At the r²SCAN+rVV10 level, CsZn2NpCl8 (R-3, rhombohedral) shows a magnetic moment of 4.00 μB/formula unit.

At the r²SCAN+rVV10 level, Sc5As4Te (Immm, orthorhombic) shows a magnetic moment of 0.00 μB/formula unit.

At the HSE06 level, Rh4CoAl5 (P4/mmm, tetragonal) shows a magnetic moment of 1.06 μB/formula unit.

At the r2SCAN level, TaMoTc2 (Fm-3m) shows a magnetic moment of 0.00 μB/formula unit.